Calculated properties

RbAgB2F8 (Amm2, no. 38) / DFT (PBEsol) / average distance d_avg from Ag to the 8 nearest atoms: 2.721 Å